When monoclinic MoMn<sub>2</sub>Si (space group C2/m) is calculated with BEEF-vdW, the conventional cell volume is 97.14 Å³, the number of formula units Z is 2 and the volume per atom is 12.14 Å³.
We ran DFT (r2SCAN) on triclinic Ba<sub>2</sub>SnMo<sub>2</sub>N<sub>4</sub> (space group P1) and found that its conventional cell volume (36 atoms) is 742.7 Å³.